Computed values

1. orthorhombic Fe1 Mg1 O4 V1 (Imma, #74), start: HSE06: spin-polarised G0W0@HSE06 (with r2SCAN+U's spin-orbit coupling added) band gap by G0W0 from HSE06 with spin-orbit coupling 1.88 eV, splitting of the conduction edge between the spins by G0W0 from HSE06 with spin-orbit coupling 2.56 eV, margin from the conduction edge up to the lowest empty d level by G0W0 from HSE06 with spin-orbit coupling 0.00 eV